Compound; Space group; Functional; Result
strontium manganese oxide SrMn4O8; C2/m, monoclinic; r2SCAN+U; "heat capacity at 50 K and constant volume 29 J/(mol K); heat capacity at 100 K and constant volume 78 J/(mol K); heat capacity at 200 K and constant volume 178 J/(mol K); heat capacity at 298 K and constant volume 238 J/(mol K); heat capacity at 600 K and constant volume 298 J/(mol K); heat capacity at 1000 K and constant volume 315 J/(mol K)"
Ti2Ni intermetallic; I4/mmm, tetragonal; PBEsol+DMFT; Sommerfeld coefficient γ 6.372 mJ/(mol K²)